{"formula": "ScPdB", "sg": "Cmcm", "xc": "DFT (r2SCAN)", "unit cell volume [Å³]": 481.7, "number of formula units Z": 12, "volume per atom [Å³]": 13.38}
{"formula": "Nb2SnVS8", "sg": "Pmm2", "xc": "r2SCAN+D3(BJ)-ATM", "unit cell volume [Å³]": 244.6, "number of formula units Z": 1}